Computed values

1T-vanadium ditelluride / r2SCAN (remark: doubtful) / unit cell volume 83.01 Å³ / number of formula units Z 1